Calculations on Hg2SnSe4 [I-4, tetragonal] with HSE06 + spin-orbit coupling yield an undoped Seebeck coefficient at 600 K of -564 μV/K and an undoped Seebeck coefficient at 900 K of -375 μV/K.
Calculations on HoAl3 [Pm-3m, cubic] with r²SCAN + spin-orbit coupling (remark: The undoped crystal's own electrons and holes change the coefficient by 10 μV/K or more up to 10²¹ per cm³ at 300 K, up to 10²¹ at 600 K and up to 10²¹ at 900 K, and the second set's often at heavier doping and lower temperature too. Those values, of which some even have their sign reversed, hang on the overlap, and on giving electrons and holes the same relaxation time. r2SCAN can close a real gap. In the DFT code and without spin-orbit coupling, HSE06 gives these bands no gap) yield an undoped Seebeck coefficient at room temperature of 0 μV/K, an undoped Seebeck coefficient at 600 K of 0 μV/K and an undoped Seebeck coefficient at 900 K of -1 μV/K.
Calculations on MgAgAs-type ScAuSn with r²SCAN + spin-orbit coupling (remark: The undoped crystal's own electrons and holes change the coefficient by 10 μV/K or more up to 10¹⁹ per cm³ at 300 K, up to 10²⁰ at 600 K and up to 10²⁰ at 900 K, and the second set's often at heavier doping and lower temperature too. Those values, of which some even have their sign reversed, hang on the gap, and on giving electrons and holes the same relaxation time. r2SCAN usually makes a gap too narrow. HSE06 gives these bands a gap of 0.17 eV) yield an undoped Seebeck coefficient at room temperature of -22 μV/K, an undoped Seebeck coefficient at 600 K of -26 μV/K and an undoped Seebeck coefficient at 900 K of -27 μV/K.
Calculations on Bi2Ge2Te5 [R3m] with HSE06 + spin-orbit coupling yield an undoped Seebeck coefficient at room temperature of 50 μV/K, an undoped Seebeck coefficient at 600 K of 7 μV/K and an undoped Seebeck coefficient at 900 K of -19 μV/K.
Calculations on LaAgZnAs2 [P3m1] with r²SCAN + spin-orbit coupling (remark: The undoped crystal's own electrons and holes change the coefficient by 10 μV/K or more up to 10¹⁸ per cm³ at 600 K and up to 10¹⁹ at 900 K, and the second set's often at heavier doping and lower temperature too. Those values hang on the gap, and on giving electrons and holes the same relaxation time. r2SCAN usually makes a gap too narrow. HSE06 gives these bands a gap of 0.71 eV) yield an undoped Seebeck coefficient at room temperature of 55 μV/K, an undoped Seebeck coefficient at 600 K of 45 μV/K and an undoped Seebeck coefficient at 900 K of 38 μV/K.
Calculations on AlSnSe2 [I4/mcm, tetragonal] with r²SCAN + spin-orbit coupling (remark: The undoped crystal's own electrons and holes change the coefficient by 10 μV/K or more up to 10²¹ per cm³ at 300 K, up to 10²¹ at 600 K and up to 10²¹ at 900 K, and the second set's often at heavier doping and lower temperature too. Those values, of which some even have their sign reversed, hang on the overlap, and on giving electrons and holes the same relaxation time. r2SCAN can close a real gap. HSE06 gives these bands no gap) yield an undoped Seebeck coefficient at room temperature of -5 μV/K, an undoped Seebeck coefficient at 600 K of -7 μV/K and an undoped Seebeck coefficient at 900 K of -8 μV/K.
Calculations on minium (trilead tetraoxide) with r²SCAN + spin-orbit coupling yield a Seebeck coefficient S_a of the undoped material at 900 K of -605 μV/K and a c-axis Seebeck coefficient α_c (undoped, T = 900 K) of -507 μV/K.
Calculations on Ba2Mg2Sb3 [C2/m, monoclinic] with r²SCAN + spin-orbit coupling (remark: The undoped crystal's own electrons and holes change the coefficient by 10 μV/K or more up to 10¹⁸ per cm³ at 600 K and up to 10¹⁹ at 900 K, and the second set's often at heavier doping and lower temperature too. Those values hang on the gap, and on giving electrons and holes the same relaxation time. r2SCAN usually makes a gap too narrow. HSE06 gives these bands a gap of 0.68 eV) yield an undoped Seebeck coefficient at 600 K of 26 μV/K and an undoped Seebeck coefficient at 900 K of 45 μV/K.